Simulation summary

[r2SCAN] intermetallic Ba3Zn2Sn2 (space group C2/m): wavelength of the dip in R(λ) = 450 nm, reflectance at the dip minimum = 40 %
[r2SCAN] intermetallic TaRuGa (space group P-62m): Vzz(Ta) = 8.38 ×10²¹ V/m², asymmetry parameter of the electric field gradient at Ta = 0.41, magnitude of e²qQ/h at the Ta site = 642 MHz, highest pure quadrupole resonance frequency of tantalum = 135 MHz, Vzz(Ga) = 7.18 ×10²¹ V/m², asymmetry parameter of the electric field gradient at Ga = 0.06
[r²SCAN+rVV10] Ba3Sb2 (barium antimonide) (space group R-3c): formation energy from the elements = -1.19 eV/atom; vs expt.: Ba3Sb2 (phase not stated): formation enthalpy = -175 kcal/mol (298 K)
[r²SCAN+rVV10] Ta2VTe2Se4 (space group P3m1): mean Bader charge on tantalum atoms = 1.66 e, mean Bader charge on vanadium atoms = 1.10 e, mean Bader charge on tellurium atoms = -0.53 e, mean Bader charge on selenium atoms = -0.84 e
[vdW-DF-C09] intermetallic BaPtBi3(010) slab (space group Pmn2_1), 19.6 Å slab (remark: doubtful: it includes the strain energy of another functional's geometry): specific surface energy = 0.54 J/m^2
[r²SCAN+rVV10] SiSe (space group C2): avg. Bader vol. (Si) = 14.9 Å³, avg. Bader vol. (Se) = 37.5 Å³
[r²SCAN+rVV10 with HSE06 band edges] HgCdS2 (mercury cadmium sulfide) (space group Pmn2_1), S-on-Cd antisite defect, at the allowed chemical potentials that minimize its formation energy (remark: further charges may be stable): formation energy with the Fermi level at midgap = 1.70 eV
[PBEsol] NbN (niobium nitride) (space group I4_1md), (001)-plane biaxial strain: +2.4%, cell clamped out of plane (remark: without LO-TO splitting): highest phonon wavenumber at q = 0 (without LO–TO splitting) = 560 cm⁻¹
[r2SCAN] SrPt3In2 (space group P6/mmm): Vzz(Sr) = 1.12 ×10²¹ V/m², asymmetry parameter of the electric field gradient at Sr = 0.00, magnitude of e²qQ/h at the Sr site = 8.28 MHz, highest pure quadrupole resonance frequency of strontium = 1.38 MHz, Vzz(In) = -13.8 ×10²¹ V/m², asymmetry parameter of the electric field gradient at In = 0.00
[r²SCAN+rVV10] Cs2PtP2 (cesium platinum phosphide) (space group Cmcm): calculated minimum direct band gap = 1.04 eV, calculated Eg^SOC = 0.83 eV
[r2SCAN] Pr2NF3 (space group C2/m): CBM effective mass = 2.60 m_0
[r2SCAN] intermetallic SrRh2Ga9 (space group P6/mmm): imaginary part of the dielectric constant due to interband transitions at 3 eV = 16, imaginary part of the dielectric constant due to interband transitions at 5 eV = 7.4
[PET-OMat-S (machine-learned potential)] intermetallic TiAuIn2 (space group P4/mmm): softest optical mode frequency at q = 0 (negative if unstable) = 49.43 cm⁻¹
[r²SCAN+rVV10 with HSE06 band edges] CdInPSe (space group R3m), Cr incorporated on the In sublattice (remark: further charges may be stable): (0/+) level relative to the valence band maximum = 0.41 eV, (0/+) level's depth below the conduction band minimum = 0.95 eV, (−/0) level relative to the valence band maximum = 1.27 eV, (−/0) level's depth below the conduction band minimum = 0.09 eV
[r2SCAN] SrCdAsI (space group R-3m): CBM effective mass = 0.15 m_0
[r2SCAN] intermetallic Hf6InAl (space group P4/mmm): Hf-5d N(EF) per eV per Hf atom = 0.79, In-5s N(EF) per eV per In atom = 0.020, In-5p N(EF) per eV per In atom = 0.26, Al-3p N(EF) per eV per Al atom = 0.23
[r²SCAN+SOC] intermetallic Ni3Cu (space group Imm2): spin-only magnetisation = 0.55 T
[WC] NbCoSi (niobium cobalt silicide) (space group F-43m): hole effective mass mh* harmonically averaged over directions = 0.539 m_0
[HSE06] MnSnTeO6 (space group P-31c): calculated band-gap energy = 2.93 eV
[r²SCAN+SOC] intermetallic V6MoRu5 (space group Cmmm): magnetic anisotropy constant K = 0.0080 MJ/m³, magnetocrystalline anisotropy energy = 0.0014 meV per magnetic atom, spin-only magnetisation = 0.22 T
[r²SCAN+rVV10] Co2MnSn(110) [Fm-3m]/AgAlSe2(101) [I-42d]: smallest cross-interface atomic separation = 2.35 Å, interface dipole potential = -0.11 eV
[r²SCAN+rVV10] LaBiTe (space group Pnma): elastic constant C44 = 30.8 GPa, elastic constant C55 = 30.5 GPa, elastic constant C66 = 54.9 GPa
[r2SCAN] intermetallic Sr3Pt2Ga4 (space group C2/m): imaginary part of the dielectric constant due to interband transitions at 3 eV = 5.1, imaginary part of the dielectric constant due to interband transitions at 5 eV = 3.9
[r2SCAN] Ca2NiRh4B4 (calcium nickel rhodium boride) (space group Fmmm): Re(ε) at 633 nm = -2.3, ε″(633 nm) = 22
[r²SCAN+U] RbK2CeBr6 (rubidium potassium cerium bromide) (space group P2_1/c): Vzz(Rb) = -2.02 ×10²¹ V/m², asymmetry parameter of the electric field gradient at Rb = 0.41, magnitude of e²qQ/h at the Rb site = 6.51 MHz, highest pure quadrupole resonance frequency of rubidium = 3.35 MHz, Vzz(K) = 1.10 ×10²¹ V/m², asymmetry parameter of the electric field gradient at K = 0.65
[PBEsol+DMFT] Ni2BC (space group Pm): max. long-lived d moment (PM state) = 0.095 μ_B, largest instantaneous d-shell moment m_inst = 1.050 μ_B, effective mass enhancement = 1.354
[r2SCAN] intermetallic LaPd4Ga8 (space group I4/mmm): Vzz(La) = 6.88 ×10²¹ V/m², asymmetry parameter of the electric field gradient at La = 0.00, magnitude of e²qQ/h at the La site = 34.3 MHz, highest pure quadrupole resonance frequency of lanthanum = 7.34 MHz, Vzz(Pd) = -3.67 ×10²¹ V/m², asymmetry parameter of the electric field gradient at Pd = 0.18
[HSE06] BaSb2(PO4)4 (space group R-3): calculated band-gap energy = 3.71 eV
[mTASK] C26H26S2 (space group P-1), pressurized to 4 GPa: CBM effective mass = 2.66 m_0
[r2SCAN] intermetallic Sr3Ni4Zn2 (space group C2/m): shear elastic modulus = 24.0 GPa, elastic modulus = 62.1 GPa, Poisson's ratio = 0.30, mass density = 5.65 g cm⁻³, modulus of hydrostatic compression = 48.8 GPa, elastic anisotropy (universal index) = 1.3
[r²SCAN+U] Ni5O8 (space group R-3m), (01-12) surface (remark: may be polar): specific surface energy = 1.28 J/m^2
[r²SCAN+U] Na2YPuO6 (sodium yttrium plutonium oxide) (space group R3): Vzz(Y) = 1.20 ×10²¹ V/m², asymmetry parameter of the electric field gradient at Y = 0.00